r²SCAN + spin-orbit coupling gives Cs2CoMnS4 (space group Fddd) a Co orbital magnetic moment (spin quantization axis along b) of 0.061 μB, a Mn orbital magnetic moment (spin quantization axis along b) of 0.010 μB, an orbital moment of Co for c-axis magnetisation of 0.061 μB and an orbital moment of Mn for c-axis magnetisation of 0.010 μB.

r²SCAN + spin-orbit coupling gives HfVIrAl (space group F-43m) a Hf orbital moment for magnetization along the a axis of 0.012 μB, a V orbital moment for magnetization along the a axis of -0.008 μB and an Ir orbital moment for magnetization along the a axis of -0.007 μB.

r²SCAN + spin-orbit coupling predicts that Zr6FeTe2 (space group P-62m) has an orbital moment of Fe for c-axis magnetisation of 0.056 μB.

r²SCAN + spin-orbit coupling predicts that Hf$_2$CoIr (space group No. 225) has an orbital moment μ$_L$ of Co with magnetisation parallel to [1 1 $\bar{1}$] of 0.073 μB and an orbital moment μ$_L$ of Co with magnetisation parallel to [1 $\bar{1}$ 0] of 0.071 μB.

r²SCAN + spin-orbit coupling gives Y$_3$Co$_2$ (space group No. 65) an orbital moment of Co for c-axis magnetisation of 0.057 μB and a Co orbital moment for magnetization along the a axis of 0.058 μB.

r²SCAN + spin-orbit coupling gives Rb$_3$MoCl$_6$ (space group No. 163) an orbital moment of Mo for c-axis magnetisation of -0.058 μB and an orbital moment μ$_L$ of Mo with magnetisation parallel to [1 $\bar{1}$ 0] of -0.057 μB.

r²SCAN + spin-orbit coupling predicts that LaCo$_4$Ge$_4$ (space group No. 87) has an orbital moment of Co for c-axis magnetisation of 0.038 μB and a Co orbital moment for magnetization along the a axis of 0.035 μB.

r²SCAN + spin-orbit coupling predicts that CrPdPt$_2$ (space group No. 123) has an orbital moment of Cr for c-axis magnetisation of 0.043 μB and a Cr orbital moment for magnetization along the a axis of 0.067 μB.

r²SCAN + spin-orbit coupling gives VZn3 (space group R-3m) an orbital moment μ$_L$ of V with magnetisation parallel to [110] of -0.020 μB.

r²SCAN + spin-orbit coupling predicts that V$_2$MnNi$_9$ (space group No. 123) has an orbital moment of V for c-axis magnetisation of -0.003 μB and a V orbital moment for magnetization along the a axis of 0.000 μB.

r²SCAN + spin-orbit coupling gives FePdAu2 (space group P4/mmm) an orbital moment of Au for c-axis magnetisation of 0.023 μB and an orbital moment μ$_L$ of Au with magnetisation parallel to [110] of 0.034 μB.

r²SCAN + spin-orbit coupling gives CrMnFe6 (space group R-3m) an orbital moment of Cr for c-axis magnetisation of -0.022 μB.

r²SCAN + spin-orbit coupling predicts that LaCoAg (space group No. 51) has a Co orbital magnetic moment (spin quantization axis along b) of 0.064 μB and an orbital moment of Co for c-axis magnetisation of 0.065 μB.

r²SCAN + spin-orbit coupling predicts that Y$_2$CrVO$_8$ (space group No. 22) has an orbital moment of Cr for c-axis magnetisation of -0.006 μB and a Cr orbital moment for magnetization along the a axis of -0.013 μB.

r²SCAN + spin-orbit coupling gives La2FeRuAs2O2 (space group P-4m2) an orbital moment of Fe for c-axis magnetisation of 0.027 μB and a Fe orbital moment for magnetization along the a axis of 0.069 μB.

r²SCAN + spin-orbit coupling gives TiVCo$_2$ (space group No. 123) an orbital moment of V for c-axis magnetisation of -0.003 μB, an orbital moment of Co for c-axis magnetisation of 0.039 μB, a Ti orbital moment for magnetization along the a axis of -0.010 μB, a V orbital moment for magnetization along the a axis of -0.007 μB and a Co orbital moment for magnetization along the a axis of 0.038 μB.

r²SCAN + spin-orbit coupling gives Na$_5$NiO$_2$S (space group No. 123) a Ni orbital magnetic moment (spin quantization axis along b) of 0.046 μB and a Ni orbital moment for magnetization along the a axis of 0.058 μB.

r²SCAN + spin-orbit coupling gives ScCoZn$_2$ (space group No. 63) a Sc orbital moment for magnetization along the a axis of 0.001 μB and a Co orbital moment for magnetization along the a axis of 0.051 μB.

r²SCAN + spin-orbit coupling gives CaFeCuC (space group No. 129) an orbital moment of Fe for c-axis magnetisation of 0.008 μB.

r²SCAN + spin-orbit coupling predicts that GdFeO3-type bismuth manganite has an orbital moment of Mn for c-axis magnetisation of -0.016 μB and a Mn orbital magnetic moment (spin quantization axis along b) of -0.013 μB.

r²SCAN + spin-orbit coupling gives SrV$_2$F$_6$ (space group No. 162) an orbital moment of V for c-axis magnetisation of -0.026 μB and an orbital moment μ$_L$ of V with magnetisation parallel to [1 $\bar{1}$ 0] of -0.025 μB.

r²SCAN + spin-orbit coupling predicts that L12 CrPd3 (space group Pm-3m) has a Cr orbital moment for magnetization along the a axis of 0.021 μB.

r²SCAN + spin-orbit coupling predicts that FeIr2Ge4 (space group C2/m) has a Fe orbital magnetic moment (spin quantization axis along b) of 0.068 μB.

r²SCAN + spin-orbit coupling predicts that SrMnF$_5$ (space group No. 15) has a manganese orbital moment m$_{orb}$ for the [−0.12 0 1] spin direction of -0.021 μB and a manganese orbital moment m$_{orb}$ for the [1 0 0.23] spin direction of -0.009 μB.